Simulation summary

ZrB2 (P-3m1), Pd substituting for Zr, 1 in 18
functional: DFT (LDA)
remark: doubtful: it includes the strain energy of another functional's geometry
ΔE_sub: 5.3 eV